Cd2Sn2AsP3 in C2 / TASK / computed difference between the minimum direct gap and the fundamental gap with the TASK functional: 0.00 eV